Simulation summary

AgAlGeSe4 (I-4) was studied in DFT (r2SCAN), where its volume equals 25 Å³/atom.